## SrSnP (P4/nmm)
HSE06+SOC results
undoped Seebeck coefficient with scattering by density of states (300 K): -5 μV/K

## lanthanum tin sulfide (La₂SnS₅) (Pbam)
r2SCAN+SOC results
remark: The undoped crystal's own electrons and holes change the coefficient by 10 μV/K or more up to 10¹⁸ per cm³ at 300 K, up to 10¹⁹ at 600 K and up to 10²⁰ at 900 K, and the second set's often at heavier doping and lower temperature too. Those values, of which some even have their sign reversed, hang on the gap, and on giving electrons and holes the same relaxation time. r2SCAN usually makes a gap too narrow. HSE06 gives these bands a gap of 0.60 eV
undoped Seebeck coefficient with scattering by density of states (300 K): -356 μV/K
undoped Seebeck coefficient with scattering by density of states (600 K): -192 μV/K
undoped Seebeck coefficient with scattering by density of states (900 K): -137 μV/K

## PtP₂S₆ (C2)
r2SCAN+SOC results
remark: The undoped crystal's own electrons and holes change the coefficient by 10 μV/K or more up to 10¹⁸ per cm³ at 900 K, and the second set's often at heavier doping and lower temperature too. Those values hang on the gap, and on giving electrons and holes the same relaxation time. r2SCAN usually makes a gap too narrow. HSE06 gives these bands a gap of 1.85 eV
undoped Seebeck coefficient with scattering by density of states (600 K): -204 μV/K
undoped Seebeck coefficient with scattering by density of states (900 K): -165 μV/K

## Cu₂HgSiTe₂S₂ (C2)
r2SCAN+SOC results
remark: The undoped crystal's own electrons and holes change the coefficient by 10 μV/K or more up to 10¹⁸ per cm³ at 600 K and up to 10¹⁹ at 900 K, and the second set's often at heavier doping and lower temperature too. Those values, of which some even have their sign reversed, hang on the gap, and on giving electrons and holes the same relaxation time. r2SCAN usually makes a gap too narrow. HSE06 gives these bands a gap of 0.96 eV
undoped Seebeck coefficient with scattering by density of states (300 K): -572 μV/K
undoped Seebeck coefficient with scattering by density of states (600 K): -298 μV/K
undoped Seebeck coefficient with scattering by density of states (900 K): -202 μV/K